Calculated properties

Ca2PdPtAu2Al4 (Amm2) was studied in PET-MAD-S 1.6 (machine-learned potential), where its bulk modulus B_0 equals 89 GPa.
Within r²SCAN+U, CuPtO2 (Pmna) is found to have a bulk modulus B_0 of 183 GPa.
Hf3Ni7 (P-1) was studied in r2SCAN meta-GGA, where its bulk modulus B_0 equals 189 GPa.
Within r2SCAN meta-GGA, LuNbO4 (P2/c) is found to have a bulk modulus B_0 of 166 GPa.
Mg2Mn3Si (C2) was studied in r2SCAN meta-GGA, where its bulk modulus B_0 equals 66 GPa.
Fe3VSe4 (P-4) was studied in r2SCAN meta-GGA, where its bulk modulus B_0 equals 35 GPa.
Within r2SCAN meta-GGA, Mn2Ni9Sn (P4/mmm) is found to have a bulk modulus B_0 of 184 GPa.
La2Ni3Rh (R-3m) was studied in r2SCAN meta-GGA, where its bulk modulus B_0 equals 119 GPa.
Within r2SCAN meta-GGA, Sc6CN2S3 (C2/m) is found to have a bulk modulus B_0 of 143 GPa.
Bi2FeGaO6 (P1) was studied in r²SCAN+U, where its bulk modulus B_0 equals 82 GPa.
CuScGeS4 (I-4) was studied in r2SCAN meta-GGA, where its bulk modulus B_0 equals 41 GPa.
CdMn2O4 (Imma) was studied in DFT (PBEsol), where its bulk modulus B_0 equals 136 GPa.
Fe3Ge4 (C2/m) was studied in r2SCAN meta-GGA, where its bulk modulus B_0 equals 108 GPa.
K4Na2AsP (P-6m2) was studied in DFT (PBEsol), where its bulk modulus B_0 equals 18 GPa.
HgCdSi2As4 (I-4) was studied in r2SCAN meta-GGA, where its bulk modulus B_0 equals 68 GPa.
CrMn2SbN (P4/mmm) was studied in r2SCAN meta-GGA, where its bulk modulus B_0 equals 92 GPa.